Computed values

With r²SCAN shifted to the HSE06 gap, we obtain for CaZr(BO3)2 (R-3) a RI (long-wavelength limit) of 1.77, a high-frequency dielectric constant ε_∞ of 3.14, a real part of the complex refractive index at 589 nm of 1.79, a Δn (long-wavelength limit) of 0.072, a Δn at 589 nm of 0.075 and an Abbe's number of 52. With r²SCAN+U shifted to the HSE06 gap, we obtain for the lithium molybdenum fluoride LiMoF6 (C2/m) a RI (long-wavelength limit) of 1.60, a high-frequency dielectric constant ε_∞ of 2.57, a real part of the complex refractive index at 589 nm of 1.65, a Δn (long-wavelength limit) of 0.019, a Δn at 589 nm of 0.010 and a direct optical absorption onset E_onset at 1 μm⁻¹ of 2.26 eV. Calculations on MgFeTiO4 (P41) with r²SCAN+U shifted to the HSE06 gap yield a RI (long-wavelength limit) of 2.07, a high-frequency dielectric constant ε_∞ of 4.30, a real part of the complex refractive index at 589 nm of 2.15, a Δn (long-wavelength limit) of 0.001, a Δn at 589 nm of 0.003 and an Abbe's number of 17. With r²SCAN+rVV10 shifted to the HSE06 gap, we obtain for SrAg2SiSe3S (P1) a RI (long-wavelength limit) of 2.55, a high-frequency dielectric constant ε_∞ of 6.50, a real part of the complex refractive index at 589 nm of 2.76, a Δn (long-wavelength limit) of 0.198, a Δn at 589 nm of 0.274 and a direct optical absorption onset E_onset at 1 μm⁻¹ of 2.50 eV. Calculations on LiPSeS2 (C2/m) with r²SCAN shifted to the HSE06 gap yield a RI (long-wavelength limit) of 2.39, a high-frequency dielectric constant ε_∞ of 5.69, a real part of the complex refractive index at 589 nm of 2.57, a Δn (long-wavelength limit) of 0.257, a Δn at 589 nm of 0.317 and a direct optical absorption onset E_onset at 1 μm⁻¹ of 2.69 eV. With r²SCAN shifted to the HSE06 gap, we obtain for the radium calcium yttrium oxide RaCa2Y6O12 (P-6) a RI (long-wavelength limit) of 1.93, a high-frequency dielectric constant ε_∞ of 3.73, a real part of the complex refractive index at 589 nm of 1.96, a Δn (long-wavelength limit) of 0.031, a Δn at 589 nm of 0.033 and an Abbe's number of 42. Calculations on LiCu2SbS4 (I-42m) with r²SCAN shifted to the HSE06 gap yield a RI (long-wavelength limit) of 2.89, a high-frequency dielectric constant ε_∞ of 8.36, a real part of the complex refractive index at 589 nm of 3.15, a Δn (long-wavelength limit) of 0.232, a Δn at 589 nm of 0.797 and a direct optical absorption onset E_onset at 1 μm⁻¹ of 1.27 eV. Calculations on the cesium gold thorium selenide CsAuThSe3 (Cmcm) with r²SCAN+rVV10 shifted to the HSE06 gap yield a RI (long-wavelength limit) of 2.53, a high-frequency dielectric constant ε_∞ of 6.38, a real part of the complex refractive index at 589 nm of 2.75, a Δn (long-wavelength limit) of 0.217, a Δn at 589 nm of 0.288 and a direct optical absorption onset E_onset at 1 μm⁻¹ of 2.69 eV. Calculations on LaCuSeS (P2_1/c) with r²SCAN shifted to the HSE06 gap yield a RI (long-wavelength limit) of 2.90, a high-frequency dielectric constant ε_∞ of 8.43, a real part of the complex refractive index at 589 nm of 3.28, a Δn (long-wavelength limit) of 0.118, a Δn at 589 nm of 0.209 and a direct optical absorption onset E_onset at 1 μm⁻¹ of 1.70 eV. Calculations on LiIn2S3I (Cm) with r²SCAN+rVV10 shifted to the HSE06 gap yield a RI (long-wavelength limit) of 2.23, a high-frequency dielectric constant ε_∞ of 4.99, a real part of the complex refractive index at 589 nm of 2.37, a Δn (long-wavelength limit) of 0.053, a Δn at 589 nm of 0.049 and a direct optical absorption onset E_onset at 1 μm⁻¹ of 2.64 eV. With r²SCAN shifted to the HSE06 gap, we obtain for Li3CrO4Cl (P4/nmm) a RI (long-wavelength limit) of 1.96, a high-frequency dielectric constant ε_∞ of 3.85, a real part of the complex refractive index at 589 nm of 2.03, a Δn (long-wavelength limit) of 0.056, a Δn at 589 nm of 0.060 and an Abbe's number of 19. Calculations on the barium neptunium hafnium oxide Ba2NpHfO6 (C2/m) with r²SCAN shifted to the HSE06 gap yield a RI (long-wavelength limit) of 1.99, a high-frequency dielectric constant ε_∞ of 3.96, a real part of the complex refractive index at 589 nm of 2.02, a Δn (long-wavelength limit) of 0.014, a Δn at 589 nm of 0.015 and an Abbe's number of 39. Calculations on HgNiGe2O6 (C2/c) with r²SCAN+U shifted to the HSE06 gap yield a RI (long-wavelength limit) of 1.96, a high-frequency dielectric constant ε_∞ of 3.82, a real part of the complex refractive index at 589 nm of 2.00, a Δn (long-wavelength limit) of 0.093, a Δn at 589 nm of 0.099 and an Abbe's number of 26. Calculations on Sr3Al2HfO8 (P-3m1) with r²SCAN shifted to the HSE06 gap yield a RI (long-wavelength limit) of 1.81, a high-frequency dielectric constant ε_∞ of 3.29, a real part of the complex refractive index at 589 nm of 1.84, a Δn (long-wavelength limit) of 0.043, a Δn at 589 nm of 0.044 and an Abbe's number of 45. Calculations on the thallium erbium cadmium chloride TlErCdCl6 (P-31c) with r²SCAN+rVV10 shifted to the HSE06 gap yield a RI (long-wavelength limit) of 1.80, a high-frequency dielectric constant ε_∞ of 3.25, a real part of the complex refractive index at 589 nm of 1.84, a Δn (long-wavelength limit) of 0.006, a Δn at 589 nm of 0.006 and an Abbe's number of 31. Calculations on C10H8AuCl2N3O3 (C2/c) with r²SCAN+rVV10 shifted to the HSE06 gap yield a RI (long-wavelength limit) of 1.91, a high-frequency dielectric constant ε_∞ of 3.65, a real part of the complex refractive index at 589 nm of 1.98, a Δn (long-wavelength limit) of 0.553, a Δn at 589 nm of 0.628 and a direct optical absorption onset E_onset at 1 μm⁻¹ of 2.70 eV. Calculations on the barium lanthanum bismuth oxide Ba2LaBiO6 (I4/m) with r²SCAN shifted to the HSE06 gap yield a RI (long-wavelength limit) of 2.03, a high-frequency dielectric constant ε_∞ of 4.14, a real part of the complex refractive index at 589 nm of 2.09, a Δn (long-wavelength limit) of 0.039, a Δn at 589 nm of 0.043 and an Abbe's number of 25. Calculations on Rb2H2Se (C2/c) with r²SCAN+rVV10 shifted to the HSE06 gap yield a RI (long-wavelength limit) of 1.84, a high-frequency dielectric constant ε_∞ of 3.38, a real part of the complex refractive index at 589 nm of 1.91, a Δn (long-wavelength limit) of 0.039, a Δn at 589 nm of 0.051 and an Abbe's number of 15. With r²SCAN+U shifted to the HSE06 gap, we obtain for the actinium iron oxide Ac3FeO6 (Cmc2_1) a RI (long-wavelength limit) of 1.96, a high-frequency dielectric constant ε_∞ of 3.83, a real part of the complex refractive index at 589 nm of 2.00, a Δn (long-wavelength limit) of 0.018, a Δn at 589 nm of 0.021 and an Abbe's number of 34. With r²SCAN shifted to the HSE06 gap, we obtain for ordered BaHf0.5Ti0.5N2 (P4mm) a RI (long-wavelength limit) of 2.57, a high-frequency dielectric constant ε_∞ of 6.58, a real part of the complex refractive index at 589 nm of 2.80, a Δn (long-wavelength limit) of 0.069, a Δn at 589 nm of 0.000 and a direct optical absorption onset E_onset at 1 μm⁻¹ of 1.98 eV. With r²SCAN+U shifted to the HSE06 gap, we obtain for the lithium vanadium fluoride Li4VF7 (F-43m) a RI (long-wavelength limit) of 1.38, a high-frequency dielectric constant ε_∞ of 1.90, a real part of the complex refractive index at 589 nm of 1.39, an Abbe's number of 77, a direct optical absorption onset E_onset at 1 μm⁻¹ of 3.83 eV and a theoretical blueshift of the absorption onset from the bandgap of 0.10 eV. Calculations on the strontium palladium platinum oxide Sr2PdPtO6 (R-3) with r²SCAN shifted to the HSE06 gap yield a RI (long-wavelength limit) of 3.66, a high-frequency dielectric constant ε_∞ of 13.4, a real part of the complex refractive index at 589 nm of 4.31, a Δn (long-wavelength limit) of 0.171, a Δn at 589 nm of 0.218 and a direct optical absorption onset E_onset at 1 μm⁻¹ of 1.30 eV. With r²SCAN+rVV10 shifted to the HSE06 gap, we obtain for C16H10F2N2 (P2_1/c) a RI (long-wavelength limit) of 1.91, a high-frequency dielectric constant ε_∞ of 3.64, a real part of the complex refractive index at 589 nm of 2.01, a Δn (long-wavelength limit) of 0.614, a Δn at 589 nm of 0.759 and an Abbe's number of 11. With r²SCAN shifted to the HSE06 gap, we obtain for C-type Y2O3 a RI (long-wavelength limit) of 1.89, a high-frequency dielectric constant ε_∞ of 3.56, a real part of the complex refractive index at 589 nm of 1.92, an Abbe's number of 44, a direct optical absorption onset E_onset at 1 μm⁻¹ of 5.70 eV and a theoretical blueshift of the absorption onset from the bandgap of 0.05 eV. In the lab, it shows a refractive index of 1.97 (at 500 nm, bulk reference value) and an electronic permittivity of 3.64.